First-principles data

[r2SCAN] Au4BiSb (space group Amm2, no. 38): volume of the conventional unit cell = 276.8 Å³, number of formula units Z = 2